Simulation summary

Ba3Ta2O8 in R-3m was studied in PBEsol, where its unit cell volume (hexagonal axes, 39 atoms) equals 675.7 Å³.

In2Se in Pn-3m was studied in LDA, where its volume of the unit cell equals 270.9 Å³ and its number of atoms in the cell equals 6.

Within HSE06, CaCd5P4 in P-3m1 is found to have a unit cell volume of 220.0 Å³, a number of formula units Z of 1 and a volume per atom of 22.00 Å³.

Within HISS, Pb3SeTe2 in P-3m1 is found to have a volume of the unit cell (6 atoms) of 194.9 Å³.

Within PBEsol, Co2N in P-31m is found to have a unit cell volume (9 atoms) of 78.43 Å³ and a volume per atom of 8.714 Å³.

Ag3Ga in Pm-3m was studied in PBEsol, where its volume of the unit cell (Z = 1) equals 65.56 Å³.

CrB in Cmcm was studied in PBEsol, where its unit cell volume equals 65.27 Å³ and its number of atoms in the cell equals 8.

Sr2CdSb2 in Cmc2_1 was studied in PET-MAD-S 1.6 (machine-learned potential), where its volume of the conventional unit cell equals 675.2 Å³ and its number of formula units Z equals 4.

NiPd6Sb in Fm-3m was studied in r2SCAN, where its unit cell volume (32 atoms) equals 486.7 Å³ and its volume per atom equals 15.21 Å³.

PbBiO2Br in Cmcm was studied in HSE06, where its volume of the conventional unit cell equals 420.0 Å³ and its number of formula units Z equals 4.

Within r2SCAN+rVV10, Cs2TmNpSe4 in P2/m is found to have a unit-cell volume (8 atoms) of 259.6 Å³.

Within BLYP, TaCl3 in C2/m (remark: it relaxed far from the starting structure) is found to have a unit cell volume of 699.2 Å³, a number of formula units Z of 4 and a volume per atom of 43.70 Å³.